{"compound": "ordered Sn1.5Si1.5N4", "space_group": "C2, No. 5", "system": "uniaxial [001] strain of +1.5%, laterally clamped", "method": "r2SCAN", "E_strained − E_unstrained [meV/atom]": 2.049, "uniaxial tensile stress (negative in compression) [GPa]": 4.016}
{"compound": "Ga4AlP4As", "space_group": "Imm2", "system": "+1.6% biaxial strain in the (010) plane, other dimensions held", "method": "BEEF-vdW", "E_strained − E_unstrained [meV/atom]": 5.608, "average in-plane stress (σ_xx + σ_yy)/2 (tensile > 0) [GPa]": 2.728}
{"compound": "alpha-Na2UO4", "system": "under +3% shear between [100] and [010]", "method": "r2SCAN", "E_strained − E_unstrained [meV/atom]": 1.164, "shear component of the stress tensor [GPa]": 0.898}
{"compound": "MgCdSSe", "space_group": "P3m1, No. 156", "system": "biaxial ε_∥ = -0.5%, (0001) plane", "method": "PBEsol+D3", "E_strained − E_unstrained [meV/atom]": 0.310, "average in-plane stress (σ_xx + σ_yy)/2 (tensile > 0) [GPa]": -0.399}
{"compound": "B19 MoIr", "space_group": "Pmma", "system": "-2% uniaxial strain along [001]", "method": "PBEsol", "remark": "doubtful", "E_strained − E_unstrained [meV/atom]": 9.979}
{"compound": "InAlSe2Te", "space_group": "Cm, No. 8", "system": "biaxial ε_∥ = +1.6%, (001) plane", "method": "HSE06+D3(BJ)", "E_strained − E_unstrained [meV/atom]": 4.831, "average in-plane stress (σ_xx + σ_yy)/2 (tensile > 0) [GPa]": 1.951}
{"compound": "Mo2As3", "space_group": "C2/m, No. 12", "system": "+2% uniaxial strain parallel to [001]", "method": "CHGNet 0.3.0 (machine-learned potential)", "E_strained − E_unstrained [meV/atom]": 1.375, "uniaxial tensile stress (negative in compression) [GPa]": 1.256}
{"compound": "Al3NPAs", "space_group": "P3m1, No. 156", "system": "biaxial ε_∥ = -0.5%, (11-20) plane", "method": "TM", "E_strained − E_unstrained [meV/atom]": 0.452, "average in-plane stress (σ_xx + σ_yy)/2 (tensile > 0) [GPa]": -0.909}
{"compound": "WO3", "space_group": "P-421m, No. 113", "system": "biaxially strained by +1.5% in the (001) plane, cell otherwise fixed", "method": "WC", "E_strained − E_unstrained [meV/atom]": 7.469, "average in-plane stress (σ_xx + σ_yy)/2 (tensile > 0) [GPa]": 5.409}
{"compound": "Cd3Mg3S2Se4", "space_group": "P3m1", "system": "-3% uniaxial strain along [11-20]", "method": "PET-OMAD-S (machine-learned potential)", "E_strained − E_unstrained [meV/atom]": 3.111, "uniaxial tensile stress (negative in compression) [GPa]": -1.304}
{"compound": "BeZnS2", "space_group": "R3m, No. 160", "system": "biaxial ε_∥ = -0.8%, (0001) plane", "method": "PBEsol", "E_strained − E_unstrained [meV/atom]": 1.456, "average in-plane stress (σ_xx + σ_yy)/2 (tensile > 0) [GPa]": -1.459}
{"compound": "LaPtSi", "space_group": "I41md, No. 109", "system": "biaxial ε_∥ = -1.5%, (001) plane", "method": "r2SCAN+SOC", "remark": "doubtful", "E_strained − E_unstrained [meV/atom]": 5.078}
{"compound": "CsB3S5", "space_group": "P1, No. 1", "system": "-1.5% uniaxial strain parallel to [100]", "method": "r2SCAN", "E_strained − E_unstrained [meV/atom]": 0.994, "uniaxial tensile stress (negative in compression) [GPa]": -0.842}
{"compound": "CsI2", "space_group": "C2/m, No. 12", "system": "under +6.75% shear between [010] and [100]", "method": "PBEsol", "E_strained − E_unstrained [meV/atom]": 1.771, "shear component of the stress tensor [GPa]": 0.163}
{"compound": "rocksalt MgO", "system": "+1% uniaxial strain parallel to [001]", "method": "LDA", "E_strained − E_unstrained [meV/atom]": 0.755, "uniaxial tensile stress (negative in compression) [GPa]": 2.647}
{"compound": "Ga2AlN3", "space_group": "P3m1, No. 156", "system": "biaxial ε_∥ = -2%, (0001) plane", "method": "PBEsol", "E_strained − E_unstrained [meV/atom]": 13.35, "average in-plane stress (σ_xx + σ_yy)/2 (tensile > 0) [GPa]": -9.437}
{"compound": "CaCdCu4O6", "space_group": "Pmm2, No. 25", "system": "biaxial ε_∥ = -1.5%, (100) plane", "method": "PET-OMAD-S (machine-learned potential)", "E_strained − E_unstrained [meV/atom]": 1.410, "average in-plane stress (σ_xx + σ_yy)/2 (tensile > 0) [GPa]": -1.301}
{"compound": "rhombohedral LaGaO3", "space_group": "R-3c", "system": "+1.2% uniaxial strain along [1-100]", "method": "PBEsol", "E_strained − E_unstrained [meV/atom]": 1.139, "uniaxial tensile stress (negative in compression) [GPa]": 2.633}
{"compound": "Mg3Cd3Se5Te", "space_group": "P3m1, No. 156", "system": "uniaxial [0001] strain of -2.4%, laterally clamped", "method": "r2SCAN", "E_strained − E_unstrained [meV/atom]": 3.932, "uniaxial tensile stress (negative in compression) [GPa]": -1.844}
{"compound": "In5SnSb3Te", "space_group": "P1", "system": "-1.2% uniaxial strain along [010]", "method": "PET-OMat-S (machine-learned potential)", "E_strained − E_unstrained [meV/atom]": 0.655, "uniaxial tensile stress (negative in compression) [GPa]": -0.471}
{"compound": "B2PAs", "space_group": "I-42d, No. 122", "system": "-3% uniaxial strain parallel to [110]", "method": "GFN1-xTB (tight binding)", "E_strained − E_unstrained [meV/atom]": 12.03, "uniaxial tensile stress (negative in compression) [GPa]": -10.54}
{"compound": "La2GeMoO8", "space_group": "I-4, No. 82", "system": "biaxially strained by +2.4% in the (001) plane, cell otherwise fixed", "method": "SevenNet-0 (machine-learned potential)", "E_strained − E_unstrained [meV/atom]": 12.88, "average in-plane stress (σ_xx + σ_yy)/2 (tensile > 0) [GPa]": 5.856}
{"compound": "gamma-CsPbI3", "system": "biaxially strained by +1% in the (001) plane, cell otherwise fixed", "method": "PBEsol", "E_strained − E_unstrained [meV/atom]": 0.816, "average in-plane stress (σ_xx + σ_yy)/2 (tensile > 0) [GPa]": 0.288}
{"compound": "Hf8NiPd", "space_group": "P4/mmm, No. 123", "system": "uniaxial [110] strain of +2%, laterally clamped", "method": "r2SCAN", "remark": "doubtful", "E_strained − E_unstrained [meV/atom]": 4.316}
{"compound": "trirutile Ta2VO6", "system": "biaxial ε_∥ = -1%, (100) plane", "method": "MACE-MPA-0 (machine-learned potential)", "remark": "not the ground state", "E_strained − E_unstrained [meV/atom]": 1.662, "average in-plane stress (σ_xx + σ_yy)/2 (tensile > 0) [GPa]": -2.203}
{"compound": "Co2Pt", "space_group": "P-3m1", "system": "+1% biaxial strain in the (0001) plane", "method": "MEAM (force field)", "E_strained − E_unstrained [meV/atom]": 3.015, "average in-plane stress (σ_xx + σ_yy)/2 (tensile > 0) [GPa]": 3.662}
{"compound": "B4PAsSb2", "space_group": "I-42m, No. 121", "system": "biaxially strained by +3% in the (001) plane, cell otherwise fixed", "method": "r2SCAN", "E_strained − E_unstrained [meV/atom]": 24.28, "average in-plane stress (σ_xx + σ_yy)/2 (tensile > 0) [GPa]": 8.030}
{"compound": "CuAu-ordered InGaP2", "space_group": "P-4m2", "system": "+1% uniaxial strain along [001]", "method": "MACE-MPA-0 (machine-learned potential)", "E_strained − E_unstrained [meV/atom]": 0.495, "uniaxial tensile stress (negative in compression) [GPa]": 0.667}
{"compound": "8H-SiC", "system": "-1.5% uniaxial strain parallel to [0001]", "method": "GFN1-xTB (tight binding)", "E_strained − E_unstrained [meV/atom]": 3.390, "uniaxial tensile stress (negative in compression) [GPa]": -6.445}
{"compound": "VNi", "space_group": "P21/m, No. 11", "system": "+0.8% uniaxial strain parallel to [010]", "method": "MEAM (force field)", "E_strained − E_unstrained [meV/atom]": 0.689, "uniaxial tensile stress (negative in compression) [GPa]": 2.216}
{"compound": "Na2TlInBr4", "space_group": "P2/m, No. 10", "system": "+3% uniaxial strain parallel to [100]", "method": "MACE-MPA-0 (machine-learned potential)", "E_strained − E_unstrained [meV/atom]": 1.344, "uniaxial tensile stress (negative in compression) [GPa]": 0.440}
{"compound": "GaO", "space_group": "Imm2", "system": "+1% uniaxial strain along [010]", "method": "MACE-MPA-0 (machine-learned potential)", "E_strained − E_unstrained [meV/atom]": 0.428, "uniaxial tensile stress (negative in compression) [GPa]": 0.855}